First-principles data

Calculations on Nb2BiS6 (niobium bismuth sulfide) (C2/m, No. 12) with PBEsol+DMFT yield a Sommerfeld coefficient of 3.024 mJ/(mol K²).
Calculations on the Co-Ni-Ag-Al compound CoNiAgAl3 (P4mm, No. 99) with PBEsol+DMFT yield a Sommerfeld coefficient of 12.192 mJ/(mol K²).
Calculations on Ru2SiGe3 (P3m1) with PBEsol+DMFT yield a Sommerfeld coefficient of 8.382 mJ/(mol K²).
Calculations on the Re-Pt-Fe compound RePt3Fe4 (Fmm2, No. 42) with PBEsol+DMFT (remark: not the ground state) yield a Sommerfeld coefficient of 83.20 mJ/(mol K²).
Calculations on the Ti-Nb-Mn compound TiNb2Mn3 (P4/mmm, No. 123) (-0.5% uniaxial deformation along [100]) with PBEsol+DMFT yield a Sommerfeld coefficient of 20.700 mJ/(mol K²).
With PBEsol+DMFT, we obtain for the Ti-Co compound TiCo8 (I4/mmm, No. 139) (-2.4% uniaxial deformation along [001]) a Sommerfeld coefficient of 91.35 mJ/(mol K²).
With PBEsol+DMFT, we obtain for the Ni-Mg-In compound Ni4Mg3In5 (P-43m, No. 215) a Sommerfeld coefficient of 22.03 mJ/(mol K²).
Calculations on HfMoC2 (hafnium molybdenum carbide) (P63/mmc, No. 194) with PBEsol+DMFT yield a Sommerfeld coefficient of 0.288 mJ/(mol K²).
With PBEsol+DMFT, we obtain for Re3FeB4 (Pm) a Sommerfeld coefficient of 25.824 mJ/(mol K²).
Calculations on a two-dimensional (2D) nanosheet of TaNi2S3 (tantalum nickel sulfide) (P21/m, No. 11) (1 monolayer) with PBEsol+DMFT yield a Sommerfeld coefficient of 15.150 mJ/(mol K²).
With PBEsol+DMFT, we obtain for α-Ti (P63/mmc) a Sommerfeld coefficient of 2.672 mJ/(mol K²). In experiments on Ti (P63/mmc), the Sommerfeld coefficient is 3.35 mJ/(mol K²) (hcp, specific heat).
Calculations on ZrTi5O8 (Cmmm) with PBEsol+DMFT yield a Sommerfeld coefficient of 13.41 mJ/(mol K²).
With PBEsol+DMFT, we obtain for the Fe-Mo-Co-Al compound FeMo4CoAl6 (Amm2, No. 38) a Sommerfeld coefficient of 27.79 mJ/(mol K²).
With PBEsol+DMFT, we obtain for Ni2SnSb (nickel tin antimonide) (P-6m2, No. 187) (biaxially strained by +2.4% in the (0001) plane) a Sommerfeld coefficient of 5.916 mJ/(mol K²).
With PBEsol+DMFT, we obtain for gamma′-Ni3Ga a Sommerfeld coefficient of 22.700 mJ/(mol K²). Experiment gives it a Sommerfeld coefficient of 24 mJ/(mol K²) (Cu3Au type).
Calculations on the (110) facet of Hf-Ta-Mn compound HfTa2Mn3 (P4/mmm, No. 123) (4.3 Å thick) with PBEsol+DMFT yield a Sommerfeld coefficient of 75.84 mJ/(mol K²).
With PBEsol+DMFT, we obtain for the (110) facet of Ru-Fe-Ir compound RuFeIr4 (Pmmm, No. 47) (6.5 Å thick) a Sommerfeld coefficient of 56.886 mJ/(mol K²).
Calculations on Zr3NbAl2C2 (zirconium niobium aluminum carbide) (P-3m1, No. 164) with PBEsol+DMFT yield a Sommerfeld coefficient of 4.600 mJ/(mol K²).
Calculations on CaCoSb2 (calcium cobalt antimonide) (P4/nmm, No. 129) (pressurized to 4 GPa) with PBEsol+DMFT yield a Sommerfeld coefficient of 13.784 mJ/(mol K²).
With PBEsol+DMFT, we obtain for the Ca-V-Rh compound Ca2VRh3 (R-3m, No. 166) a Sommerfeld coefficient of 13.266 mJ/(mol K²).
With PBEsol+DMFT, we obtain for the Fe-Pt-Zn compound Fe2Pt5Zn (I4/mmm, No. 139) (in the Fe2Ni5Zn lattice) a Sommerfeld coefficient of 41.472 mJ/(mol K²).
Calculations on NbPtS4 (P2/m) with PBEsol+DMFT yield a Sommerfeld coefficient of 11.874 mJ/(mol K²).
Calculations on La2Co2NiPt (Pmma) (Pmma order with 100% unlike pairs) with PBEsol+DMFT yield a Sommerfeld coefficient of 29.748 mJ/(mol K²).
With PBEsol+DMFT, we obtain for the (10-10) surface of TiPdIn (P-62m) (4.4 Å film) a Sommerfeld coefficient of 15.525 mJ/(mol K²).
With PBEsol+DMFT, we obtain for the Sc-Ni-Sn compound Sc2Ni3Sn2 (Cm, No. 8) a Sommerfeld coefficient of 17.444 mJ/(mol K²).
Calculations on HfNb2C2 (R-3m) with PBEsol+DMFT yield a Sommerfeld coefficient of 3.420 mJ/(mol K²).
Calculations on WV2S4Se2 (P-6m2, No. 187) with PBEsol+DMFT yield a Sommerfeld coefficient of 26.154 mJ/(mol K²).
Calculations on Mn2B2Ga (Cmmm, No. 65) with PBEsol+DMFT yield a Sommerfeld coefficient of 18.160 mJ/(mol K²).
With PBEsol+DMFT, we obtain for the (100) facet of Pt-Ni-Ga compound PtNi2Ga (I-4m2, No. 119) (3.7 Å thick) a Sommerfeld coefficient of 27.460 mJ/(mol K²).
Calculations on WMo3S4Se2Te2 (P3m1, No. 156) (4% unlike-species pairs, P3m1 ordering) with PBEsol+DMFT yield a Sommerfeld coefficient of 1.32 mJ/(mol K²).
Calculations on V2Cr2GaSnC2 (P-3m1) (2 + 2 superlattice) with PBEsol+DMFT yield a Sommerfeld coefficient of 22.128 mJ/(mol K²).
With PBEsol+DMFT, we obtain for CrNbZn4 (F-43m) a Sommerfeld coefficient of 36.648 mJ/(mol K²).